- Au3Sc2Ca in P4/mmm: DFT (r2SCAN) Ca 3d projected DOS at the Fermi level (states/eV per Ca atom) 0.44, Sc 3d projected DOS at the Fermi level (states/eV per Sc atom) 0.81, Au 5d projected DOS at the Fermi level (states/eV per Au atom) 0.076
- Tl3AgNa2S6 in C2/m, (001)-plane biaxial strain: +2.25%: DFT (r2SCAN) calculated energy gap 0.34 eV
- RuTi2Si2 in C2/m: PET-MAD-S 1.6 (machine-learned potential) mean atomic volume 14.5 Å3/atom
- orthorhombic beryllium silicon nitride, Si 2p, reference: silicon, in space group 227: DFT (r2SCAN) core-electron binding energy (CEBE) measured from the VB top 99.07 eV, core-level ΔEb 0.28 eV, core-level shift in the initial-state approximation -1.23 eV, final-state screening contribution to the chemical shift 1.51 eV
- AlZnCu4Hf2 in P-3m1: DFT (r2SCAN) minimum Cu–Zn interatomic distance 2.50 Å, minimum Cu–Al interatomic distance 2.51 Å, minimum Hf–Cu interatomic distance 2.63 Å
- VTa4HfC6 in P-3m1: r2SCAN+D3(BJ)-ATM density of states N(E) averaged over approximately EF ± 0.4 eV 0.337 states/eV per atom
- Ag2TcF6 in P42/mnm: r2SCAN shifted to the HSE06 gap n∞ 1.67, ε_inf 2.78, real part of the complex refractive index at 589 nm 1.70, long-wavelength refractive-index anisotropy 0.012, 589 nm birefringence 0.011, Abbe number 28
- gadolinium monotelluride (GdTe) in Fm-3m, (110) face, a half layer of GdTe termination above GdTe: r2SCAN+rVV10 m_loc of the uppermost Gd sites 7.26 μ_B
- iron dititanate (FeTi2O5) in C2/c, for T = 600 K: r2SCAN+U κ_lat 3.5 W m⁻¹ K⁻¹, lattice thermal conductivity κ_pure of isotopically pure material 3.5 W m⁻¹ K⁻¹, lattice thermal conductivity at a grain size of 100 nm 3.1 W m⁻¹ K⁻¹, lattice thermal diffusivity αL 0.98 mm²/s, ρc_v 3.55 MJ/(m³ K), Cv-weighted anharmonic phonon linewidth as % of frequency 6.8
- Pd2Mn in Pnma, (100) face, MnPd termination above Pd: DFT (r2SCAN) change in distance of the outermost Pd atoms from the slab midplane on relaxation -0.13 Å, change in distance of the outermost Mn atoms from the slab midplane on relaxation -0.15 Å
- amorphous tantalum gallium oxide (Ta0.79Ga0.21O2.29): r2SCAN+rVV10 (remark: a learned potential made the glass) density 7.13 g cm⁻³
- RaSbO2I in Cmcm: r2SCAN+rVV10 shear modulus 16 GPa, E 43 GPa
- Cu2CsF7 in C2/c: DFT (r2SCAN) me*[100] 16 m_e, me* (⊥ ab) 27 m_e
- ZnSnPbS3 in I4mm: MS-PBEl mean atomic volume 24.4 Å3/atom
- Al4Ni15V in P4/mmm: DFT (r2SCAN) V 3d projected DOS at the Fermi level (states/eV per V atom) 0.32, Ni 3d projected DOS at the Fermi level (states/eV per Ni atom) 0.54, Al 3p projected DOS at the Fermi level (states/eV per Al atom) 0.12
- CrCu3Se4 in P-43m: DFT (r2SCAN) formation energy -0.38 eV atom⁻¹
- Y4CoRh in C2/c: DFT (r2SCAN) mean atomic volume 24.9 Å3/atom
- CaBaTe2 in P4/mmm, at the lattice parameters of SrCaTe2: DFT (LDA) calculated minimum direct band gap 0.911 eV
- Fr5I2Cl3 in C2/m: r2SCAN+rVV10 ΔE_hull 72 meV/atom, density 4.84 g cm⁻³, ΔEf with SOC -1.982 eV atom⁻¹
- Sr3Ca2P3 in P63/mcm: r2SCAN+rVV10 bulk modulus B0 46 GPa
- Ga3AuNb2 in P63/mmc: DFT (r2SCAN) intraband plasma frequency 2.68 eV, Fermi velocity vF (rms) 4.30 ×10⁵ m/s, ρ0λ product 30.5 ×10⁻¹⁶ Ω m², lowest free-carrier plasma energy 2.09 eV, largest principal value of ωp 3.57 eV, product of bulk resistivity and mean free path (ρ0λ) along the optimal axis 17.6 ×10⁻¹⁶ Ω m²
- Tc3Se4I in P21/c: r2SCAN+rVV10 mean atomic volume 25.3 Å3/atom
- Cu3Ag2, thin (101)-oriented layer, approx. thickness 8 Å, In instead of the outermost Ag: DFT-PBEsol mean NN distance 2.516 Å, thickness between the outermost atoms 7.181 Å, minimum distance d_min from a substitution site to any atom in the rest of the slab 2.754 Å
- Cr2PbRb3Cl9 in C2: r2SCAN+U+rVV10 net spin moment 0.53 μB per atom
- CoTh in Cmcm: DFT (r2SCAN) bulk modulus B0 104 GPa
- BiSb3 in R-3m, 121Sb Mössbauer spectrum: r2SCAN+rVV10 Sb isomer shift relative to InSb -2.46 mm/s, Sb quadrupole coupling constant 3.33 mm/s, electric field gradient Vzz at Sb -7.60 ×10²¹ V/m², electric field gradient asymmetry η at the antimony nucleus 0.60
- Pt2Li in Fd-3m: DFT (r2SCAN) formation energy -0.47 eV atom⁻¹
- Y4N3 in R-3m: vdW-DF3-opt2 density 5.53 g cm⁻³, decomposition energy ΔEd (compound minus competing phases) 7 meV/atom, N(EF) 0.21 per eV per atom
- M'-type europium orthotantalate: DFT (r2SCAN) elastic constant C44 68.1 GPa, elastic constant C55 72.3 GPa, elastic constant C66 69.3 GPa, elastic constant C15 18.0 GPa, elastic constant C25 -9.5 GPa, elastic constant C35 10.4 GPa
- SrTiGeO5 in P21/c, electrons: HSE06 + spin-orbit coupling thermoelectric power at 900 K and a carrier density of 1e+18 cm⁻³ -746 uV/K, thermoelectric power at 900 K and a carrier density of 1e+19 cm⁻³ -548 uV/K, thermoelectric power at 900 K and a carrier density of 1e+20 cm⁻³ -353 uV/K, thermoelectric power at 900 K and a carrier density of 1e+21 cm⁻³ -177 uV/K
- Ga2PdIrLa in P4/nmm: DFT (r2SCAN) N(EF) 0.76 per eV per atom
- scheelite-type hafnium germanate, n-type conduction: r2SCAN + spin-orbit coupling thermoelectric power at room temperature and a carrier density of 1e+18 cm⁻³ -614 uV/K, thermoelectric power at room temperature and a carrier density of 1e+19 cm⁻³ -416 uV/K, thermoelectric power at room temperature and a carrier density of 1e+20 cm⁻³ -225 uV/K, thermoelectric power at room temperature and a carrier density of 1e+21 cm⁻³ -77 uV/K